First-principles data

| Crystal | Space group | Theory | Remark | Result |
|---|---|---|---|---|
| Ir$_2$FeHf$_3$ | P4/mmm | DFT-PBEsol | doubtful; another spin order may be lower | net magnetic moment 0.76 μB/formula unit |
| Ni$_2$LiP$_2$ | I4/mmm | DFT-PBEsol | - | net magnetic moment 0.00 μB per formula unit |